Computed values

* tetragonal BaPdCuP₂ in I4̄m2, #119: r2SCAN meta-GGA 3p-projected electron count per P site in the occupied bands 4.0, centroid of the occupied P 3p PDOS (E_F = 0) -3.68 eV
* monoclinic AgFeBr₅ in C2/c, #15: r2SCAN+U+rVV10 formation energy from the elements -0.42 eV per atom